{"compound": "LaPd₃Si", "space_group": "P4mm, no. 99", "method": "MACE-MPA-0 (machine-learned potential)", "shear modulus (Hill average) [GPa]": 31.30, "Young's modulus (Hill average) [GPa]": 85.46, "elastic constant C11 [GPa]": 144.2, "elastic constant C12 [GPa]": 62.86, "elastic constant C13 [GPa]": 99.06, "elastic constant C33 [GPa]": 160.8}
{"compound": "Mg₂TaO₃", "space_group": "P3̄m1, no. 164", "method": "PET-OMat-S (machine-learned potential)", "shear modulus (Hill average) [GPa]": 124.0, "Young's modulus (Hill average) [GPa]": 304.3, "elastic constant C11 [GPa]": 349.6, "elastic constant C12 [GPa]": 141.3, "elastic constant C13 [GPa]": 72.25, "elastic constant C33 [GPa]": 400.4}
{"compound": "Mo₂Ni", "space_group": "I4/mcm, no. 140", "method": "PET-OMat-S (machine-learned potential)", "shear modulus (Hill average) [GPa]": 72.29, "Young's modulus (Hill average) [GPa]": 196.2, "elastic constant C11 [GPa]": 318.8, "elastic constant C12 [GPa]": 215.4, "elastic constant C13 [GPa]": 172.7, "elastic constant C33 [GPa]": 302.1}
{"compound": "Ir₂Si", "space_group": "Fm3̄m, no. 225", "method": "MACE-MPA-0 (machine-learned potential)", "shear modulus (Hill average) [GPa]": 93.70, "Young's modulus (Hill average) [GPa]": 247.1, "elastic constant C11 [GPa]": 444.2, "elastic constant C12 [GPa]": 117.8, "elastic constant C44 [GPa]": 63.49, "Poisson's ratio (Hill average)": 0.318}
{"compound": "MgGa₂O₄", "space_group": "Cmcm, no. 63", "method": "MACE-MPA-0 (machine-learned potential)", "shear modulus (Hill average) [GPa]": 78.68, "Young's modulus (Hill average) [GPa]": 205.1, "Poisson's ratio (Hill average)": 0.303, "longitudinal speed of sound in a polycrystal [km/s]": 7.078, "transverse speed of sound in a polycrystal [km/s]": 3.760, "elastic Debye temperature [K]": 586.4}
{"compound": "Zr3TiIn2C2", "space_group": "P3m1", "method": "PET-MAD-S 1.6 (machine-learned potential)", "shear modulus (Hill average) [GPa]": 76.69, "Young's modulus (Hill average) [GPa]": 183.7, "elastic constant C11 [GPa]": 225.5, "elastic constant C12 [GPa]": 51.90, "elastic constant C13 [GPa]": 45.01, "elastic constant C33 [GPa]": 181.3}
{"compound": "Ca₃BAsO₃", "space_group": "P6₃/mmc, no. 194", "method": "PET-OMAD-S+D3(BJ) (machine-learned potential)", "shear modulus (Hill average) [GPa]": 50.30, "Young's modulus (Hill average) [GPa]": 121.8, "elastic constant C11 [GPa]": 172.8, "elastic constant C12 [GPa]": 42.09, "elastic constant C13 [GPa]": 29.48, "elastic constant C33 [GPa]": 105.0}
{"compound": "PtNi₂Cu₃", "space_group": "P3m1, no. 156", "method": "EAM (force field)", "shear modulus (Hill average) [GPa]": 53.43, "Young's modulus (Hill average) [GPa]": 142.9, "elastic constant C11 [GPa]": 235.3, "elastic constant C12 [GPa]": 112.0, "elastic constant C13 [GPa]": 91.37, "elastic constant C33 [GPa]": 258.7}
{"compound": "Ru₅NiAl₆", "space_group": "P4/mmm, no. 123", "method": "PET-OMat-S (machine-learned potential)", "shear modulus (Hill average) [GPa]": 96.19, "Young's modulus (Hill average) [GPa]": 246.2, "elastic constant C11 [GPa]": 276.4, "elastic constant C12 [GPa]": 142.6, "elastic constant C13 [GPa]": 137.2, "elastic constant C33 [GPa]": 290.7}
{"compound": "MgCr3VSe8", "space_group": "R3m", "method": "PET-OMat-S (machine-learned potential)", "shear modulus (Hill average) [GPa]": 21.05, "Young's modulus (Hill average) [GPa]": 55.09, "elastic constant C11 [GPa]": 81.64, "elastic constant C12 [GPa]": 38.41, "elastic constant C13 [GPa]": 28.07, "elastic constant C33 [GPa]": 80.52}
{"compound": "Hf₂ZrTiS₄Se₄", "space_group": "P1, no. 1", "method": "PET-OMAD-S+D3(BJ) (machine-learned potential)", "shear modulus (Hill average) [GPa]": 32.91, "Young's modulus (Hill average) [GPa]": 80.03, "highest zone-centre vibration of the computed cell [cm⁻¹]": 327.9, "Poisson's ratio (Hill average)": 0.216}
{"compound": "Bi₂O₂Se", "space_group": "I4/mmm, no. 139", "system": "P = 10 GPa", "method": "PET-OMAD-S (machine-learned potential)", "shear modulus (Hill average) [GPa]": 64.11, "Young's modulus (Hill average) [GPa]": 165.2, "elastic constant C11 [GPa]": 252.2, "elastic constant C12 [GPa]": 105.7, "elastic constant C13 [GPa]": 51.47, "elastic constant C33 [GPa]": 253.1, "measured": "Bi2O2Se (I4/mmm) at ambient pressure: Young's modulus = 59.9 GPa"}